Simulation summary

compound	symmetry	functional	result
InSnI3	C2/m, monoclinic	HSE06	cell volume (20 atoms) 874.8 Å³
CaPr2S4	I-42d, tetragonal	r²SCAN	unit cell volume 642.0 Å³; number of formula units Z 4
HfS2	R-3m, rhombohedral	LDA	cell volume (hexagonal axes) 192.4 Å³; number of formula units Z 3
anatase (TiO2)	-	SCAN	unit cell volume (Z = 4) 136.9 Å³
SnSi3CGe3	Cm, monoclinic	GFN1-xTB (tight binding)	unit cell volume (16 atoms) 322.7 Å³
CaInCl3	R3m, rhombohedral	r²SCAN	unit cell volume (hexagonal axes) 474.7 Å³; number of atoms in the cell 15; volume per atom 31.65 Å³
GeSi4	R3m, rhombohedral	CHGNet 0.3.0 (machine-learned potential)	unit cell volume (hexagonal axes, 30 atoms) 631.4 Å³; volume per atom 21.05 Å³
HfTi3Ga4Sb4	I4mm, tetragonal	OFR2	unit cell volume 464.0 Å³; number of formula units Z 2
Ag3Sb	P4/nmm, tetragonal	r²SCAN	volume of the unit cell (16 atoms) 321.8 Å³
Y2LuAlO	P4/mmm	HSE06	cell volume V (5 atoms) 102.9 Å³
Ca4Cd4Si3Ge	I4mm	r2SCAN+D3(BJ)-ATM	unit cell volume (24 atoms) 550.8 Å³; volume per atom 22.95 Å³
Pb2MnO4	P-421c, tetragonal	GGA-PBEsol	cell volume (Z = 8) 833.8 Å³; volume per atom 14.89 Å³
Na2VNbO6	Fm-3m, cubic	MACE-MPA-0 (machine-learned potential)	cell volume (40 atoms) 473.1 Å³
ZrZnCuIn	F-43m, cubic	HSE06	unit cell volume 276.2 Å³; number of formula units Z 4
BaNd2ZnO5	I4/mcm	r²SCAN	volume of the unit cell 529.9 Å³; number of atoms in the cell 36
Y3Ir2AgIn3	P-62m, hexagonal	r²SCAN	volume of the unit cell 195.8 Å³; number of atoms in the cell 9